thallous chloroplatinate (Fm-3m) by r2SCAN+SOC => unit-cell volume 951.4 Å³, number of atoms in the cell 36
SrBiO3 (C2/m) by SevenNet-l3i5 (machine-learned potential) => unit-cell volume (Z = 4) 323.1 Å³
Ti$_{5}$WC$_{6}$ (C2/m) by r2SCAN meta-GGA => unit-cell volume 242.9 Å³, number of formula units Z 2
MgZr$_{3}$Zn$_{4}$ (I4/mmm) by r2SCAN meta-GGA => unit-cell volume (16 atoms) 285.9 Å³, volume per atom 17.87 Å³
NaCl-type TlBr by PBE+SOC => unit-cell volume (Z = 4) 308.4 Å³, volume per atom 38.55 Å³
V$_{4}$Mn$_{2}$Al$_{3}$C$_{3}$ (C2/c) by r2SCAN meta-GGA => unit-cell volume (48 atoms) 563.0 Å³, volume per atom 11.73 Å³
MoWP2O8F2 (P-1) by PET-OMat-S (machine-learned potential) => unit-cell volume 198.1 Å³, number of formula units Z 1
ZnPdIn$_{2}$Te$_{4}$ (I$\bar{4}$2m) by r2SCAN meta-GGA => unit-cell volume (Z = 2) 510.6 Å³, volume per atom 31.91 Å³